First-principles data

At the PET-MAD-S 1.6 (machine-learned potential) level, KRbI2BrCl in P1 shows a unit cell volume of 497.4 Å³ and a number of formula units Z of 2.
At the MACE-MPA-0 (machine-learned potential) level, ScPtNiZn in F222 shows a unit cell volume (16 atoms) of 240.8 Å³.
According to r²SCAN, ZrTiSi in P4/nmm has a unit cell volume (Z = 2) of 105.7 Å³.
At the r²SCAN level, KTlIrF6 in P-31c shows a unit cell volume of 330.1 Å³ and a number of formula units Z of 2.
At the mBEEF level, Ba2ZrPbO6 in I4/m shows a unit cell volume of 306.4 Å³, a number of formula units Z of 2 and a volume per atom of 15.32 Å³.
At the r2SCAN+rVV10 level, V6MnCo in Amm2 shows a unit cell volume (Z = 6) of 582.8 Å³.
At the r2SCAN+rVV10 level, C8H8Cd2N16 in P2_1/c shows a unit cell volume of 743.2 Å³, a number of atoms in the cell of 68 and a volume per atom of 10.93 Å³.
At the r²SCAN level, CaLaMg2Ni in P4/mmm shows a unit cell volume (5 atoms) of 137.2 Å³.